First-principles data

HfO2 (space group Pca21), La on Hf's site next to Si on Hf's site; hybrid DFT (HSE06) (remark: the host may rearrange around La_Hf–Si_Hf(+1)); binding energy (positive if they attract) (La_Hf(0) + Si_Hf(+1) → La_Hf–Si_Hf(+1)) 0.68 eV
4H-SiC, complex formed by a titanium atom occupying a silicon lattice site and a beryllium atom occupying a silicon lattice site; DFT (r2SCAN); binding energy (positive if they attract) (Be_Si(0) + Ti_Si(0) → Be_Si–Ti_Si(0)) 0.20 eV; binding energy (positive if they attract) (Be_Si(-1) + Ti_Si(0) → Be_Si–Ti_Si(-1)) 0.14 eV; binding energy (positive if they attract) (Be_Si(-2) + Ti_Si(0) → Be_Si–Ti_Si(-2)) 0.21 eV
HfZrO4 (space group Pc, monoclinic), complex formed by an yttrium atom occupying a hafnium lattice site and a scandium atom occupying a hafnium lattice site, compositionally ordered alloy; DFT (r2SCAN); binding energy (positive if they attract) (Sc_Hf(0) + Y_Hf(0) → Sc_Hf–Y_Hf(0)) 0.06 eV; binding energy (positive if they attract) (Sc_Hf(-1) + Y_Hf(-1) → Sc_Hf–Y_Hf(-2)) -0.14 eV
monoclinic ZrO2 (space group P2_1/c, monoclinic), complex formed by a niobium atom occupying a zirconium lattice site and a lanthanum atom occupying a zirconium lattice site; PBE0; binding energy (positive if they attract) (La_Zr(0) + Nb_Zr(+1) → La_Zr–Nb_Zr(+1)) 0.23 eV; binding energy (positive if they attract) (La_Zr(-1) + Nb_Zr(+1) → La_Zr–Nb_Zr(0)) 0.32 eV; binding energy (positive if they attract) (La_Zr(-1) + Nb_Zr(0) → La_Zr–Nb_Zr(-1)) 0.12 eV; binding energy (positive if they attract) (La_Zr(-1) + Nb_Zr(-1) → La_Zr–Nb_Zr(-2)) -0.07 eV
wurtzite AlN, complex formed by a vacancy on the nitrogen sublattice and a magnesium atom occupying an aluminum lattice site; hybrid DFT (HSE06); binding energy (positive if they attract) (Mg_Al(-1) + v_N(+3) → Mg_Al–v_N(+2)) 2.12 eV; binding energy (positive if they attract) (Mg_Al(-1) + v_N(+2) → Mg_Al–v_N(+1)) 1.74 eV; binding energy (positive if they attract) (Mg_Al(-1) + v_N(+1) → Mg_Al–v_N(0)) 1.20 eV; binding energy (positive if they attract) (Mg_Al(-1) + v_N(0) → Mg_Al–v_N(-1)) 0.59 eV; binding energy (positive if they attract) (Mg_Al(-1) + v_N(-1) → Mg_Al–v_N(-2)) -0.04 eV